Calculated properties

rhombohedral Au1 Cs3 K2 Sb2 (space group R-3m, rhombohedral) by optB88-vdW => unit cell volume (hexagonal axes, 24 atoms) 1001 Å³